DFT results

[r2SCAN] In₂Ga₆P₇As (Cm), neutral antisite P on the Ga sublattice (P_Ga) (site 4 of 4), 32-atom cell (remark: doubtful): net spin moment of the cell = 0.223 μB, largest spin moment on one atom = 0.029 μB
[HISS] CsGeBiI₆ (P312) (remark: without LO-TO splitting): top optical phonon = 150 cm-1
[r2SCAN with HSE06 band edges] Ruddlesden–Popper Ba₃Zr₂O₇, interstitial O (Oᵢ), in the growth that favours it most (remark: further charges may be stable): formation energy with Fermi level at valence band top (charge +2) = 1.21 eV, formation energy with Fermi level at valence band top (charge +1) = 1.38 eV, formation energy with Fermi level at valence band top (charge 0) = 1.38 eV, formation energy with Fermi level at valence band top (charge -1) = 4.26 eV, formation energy with Fermi level at valence band top (charge -2) = 6.34 eV
[r2SCAN] Sc2Ni2In (Cmmm): width of hyperbolic range = 0.00 eV, mean interband ε2 from 800 to 2500 nm = 32
[r2SCAN+U] La2CuFeO6 (R-3): mean Bader charge (La) = 2.16 e, mean Bader charge (Cu) = 1.36 e, mean Bader charge (Fe) = 1.90 e, mean Bader charge (O) = -1.26 e
[HSE06 with spin–orbit coupling] CaSnO₃ (Imma), electrons in the conduction band: highest power factor over relaxation time (300 K) = 2.5 ×10¹⁰ W/(m K² s), highest power factor over relaxation time (600 K) = 7.0 ×10¹⁰ W/(m K² s), highest power factor over relaxation time (900 K) = 13 ×10¹⁰ W/(m K² s)
[r2SCAN] alpha-Ta2C (P-3m1), dilute Ba solute on Ta's site (remark: with a chemical potential of -0.64 eV for the replaced atom): heat of solution from its element = 6.96 eV
[r2SCAN] HfZrPd2Ag2In2 (P-4m2): resistivity times mean free path along worst axis = 18.1 ×10⁻¹⁶ Ω m²